DFT results

formula	symmetry	method	bulk modulus B [GPa]
Mn2GaTaO6 (manganese gallium tantalum oxide)	R3, #146	r2SCAN+U	191